DFT results

Calculations on (NH4)2MgF4 [P21/c] with r²SCAN+rVV10 yield a single-crystal elastic constant C11 of 84.4 GPa, a single-crystal elastic constant C12 of 29.0 GPa, a single-crystal elastic constant C13 of 41.5 GPa, a single-crystal elastic constant C22 of 93.2 GPa, a single-crystal elastic constant C23 of 31.8 GPa and a single-crystal elastic constant C33 of 98.8 GPa.

Calculations on monoclinic ordered Sb<sub>2</sub>Te<sub>1.5</sub>Se<sub>1.5</sub> [Cm] with r²SCAN+rVV10 yield a single-crystal elastic constant C44 of 32.7 GPa, a single-crystal elastic constant C55 of 19.3 GPa, a single-crystal elastic constant C66 of 15.7 GPa, a single-crystal elastic constant C15 of -1.8 GPa, a single-crystal elastic constant C25 of 8.7 GPa and a single-crystal elastic constant C35 of -11.2 GPa.

With r²SCAN, we obtain for rhombohedral BaIrPd<sub>2</sub>In<sub>4</sub> [R-3m] a single-crystal elastic constant C11 of 144 GPa, a single-crystal elastic constant C12 of 63.5 GPa, a single-crystal elastic constant C13 of 38.3 GPa, a single-crystal elastic constant C33 of 83.1 GPa, a single-crystal elastic constant C44 of 31.3 GPa and a single-crystal elastic constant C14 of -20.8 GPa.

Calculations on triclinic C<sub>5</sub>H<sub>9</sub>Al<sub>3</sub>FN<sub>2</sub>O<sub>12</sub>P<sub>3</sub> [P-1] with r²SCAN+rVV10 yield a single-crystal elastic constant C11 of 60.4 GPa, a single-crystal elastic constant C12 of 33.8 GPa, a single-crystal elastic constant C13 of 26.1 GPa, a single-crystal elastic constant C22 of 118 GPa, a single-crystal elastic constant C23 of 30.6 GPa and a single-crystal elastic constant C33 of 70.9 GPa.

With r²SCAN+U, we obtain for CoVO4 [Cmcm] a single-crystal elastic constant C11 of 287 GPa, a single-crystal elastic constant C12 of 101 GPa, a single-crystal elastic constant C13 of 72.9 GPa, a single-crystal elastic constant C22 of 179 GPa, a single-crystal elastic constant C23 of 55.7 GPa and a single-crystal elastic constant C33 of 208 GPa.

Calculations on Zr3GeCN [P-3m1] with r²SCAN yield a single-crystal elastic constant C11 of 305 GPa, a single-crystal elastic constant C12 of 96.1 GPa, a single-crystal elastic constant C13 of 136 GPa, a single-crystal elastic constant C33 of 288 GPa, a single-crystal elastic constant C44 of 119 GPa and a single-crystal elastic constant C14 of 4.0 GPa.

With r²SCAN, we obtain for AgSbO3 [C2/m] a single-crystal elastic constant C46 of -1.4 GPa.

Calculations on triclinic Co(VO)<sub>2</sub>(PO<sub>4</sub>)<sub>2</sub>·4H<sub>2</sub>O [P-1] with r²SCAN+U yield a single-crystal elastic constant C45 of 1.6 GPa, a single-crystal elastic constant C46 of 0.6 GPa and a single-crystal elastic constant C56 of 0.6 GPa.

Calculations on orthorhombic MgCoGe<sub>2</sub> [Cmcm] with r²SCAN yield a single-crystal elastic constant C11 of 170 GPa, a single-crystal elastic constant C12 of 59.5 GPa, a single-crystal elastic constant C13 of 99.1 GPa, a single-crystal elastic constant C22 of 184 GPa, a single-crystal elastic constant C23 of 50.5 GPa and a single-crystal elastic constant C33 of 179 GPa.

Calculations on triclinic C<sub>18</sub>H<sub>12</sub>N<sub>2</sub>O<sub>4</sub> [P-1] with r²SCAN+rVV10 yield a single-crystal elastic constant C44 of 3.6 GPa, a single-crystal elastic constant C55 of 7.9 GPa, a single-crystal elastic constant C66 of 3.2 GPa, a single-crystal elastic constant C14 of 1.4 GPa, a single-crystal elastic constant C15 of 0.0 GPa and a single-crystal elastic constant C16 of 0.3 GPa.

With r²SCAN, we obtain for orthorhombic Sr<sub>2</sub>MgMoN<sub>4</sub> [Pmmn] (remark: elastically unstable) a single-crystal elastic constant C11 of 184 GPa, a single-crystal elastic constant C12 of 43.9 GPa, a single-crystal elastic constant C13 of 46.4 GPa, a single-crystal elastic constant C22 of 167 GPa, a single-crystal elastic constant C23 of 75.8 GPa and a single-crystal elastic constant C33 of 186 GPa.

Calculations on VSe2O6 [P4cc] with r²SCAN+U yield a single-crystal elastic constant C11 of 103 GPa, a single-crystal elastic constant C12 of 16.6 GPa, a single-crystal elastic constant C13 of 23.5 GPa, a single-crystal elastic constant C33 of 41.7 GPa, a single-crystal elastic constant C44 of 24.7 GPa and a single-crystal elastic constant C66 of 37.8 GPa.